Calculated properties

Task: estimate the PBEsol result for Mg2Zn3O5 (Imm2, No. 44).
Answer: unit cell volume 236.1 Å³, number of formula units Z 2 and volume per atom 11.80 Å³

Task: estimate the CHGNet 0.3.0 (machine-learned potential) result for FeF2 (I4/mmm, No. 139).
Answer: cell volume V (Z = 2) 68.71 Å³ and volume per atom 11.45 Å³

Q: What does r²SCAN give for La5Sn3O (I4/mcm, No. 140)?
A: The unit cell volume is 1110 Å³, the number of atoms in the cell is 36 and the volume per atom is 30.84 Å³.

Q: What does PBE give for Pb2SeTe (P4/mmm, No. 123)?
A: The unit cell volume is 131.0 Å³ and the number of formula units Z is 1.

Task: estimate the r²SCAN result for Tl2TeSeO6F2 (Pm).
Answer: unit cell volume 200.2 Å³ and number of formula units Z 1

Q: What does WC give for Cs2YAgF6 (Fm-3m, No. 225)?
A: The volume of the conventional unit cell is 770.8 Å³ and the number of atoms in the cell is 40.

Task: estimate the GFN1-xTB (tight binding) result for 2H-WSSe (P63mc).
Answer: cell volume V 106.6 Å³ and number of atoms in the cell 6

Task: estimate the r²SCAN+rVV10 result for LaPd3 (I4/mmm, No. 139).
Answer: conventional cell volume 148.2 Å³ and number of formula units Z 2